the study of adsorption in HSE06 (starting from r2SCAN+rVV10's structures) predicts that a trigonal Pb2GeTeSe2(11-20) slab [#156] has an Ead of O using HSE06 of 1.22 eV, an Ead of S using HSE06 of 0.20 eV and a difference in adsorption energies (O minus S) at the HSE06 level of 1.02 eV.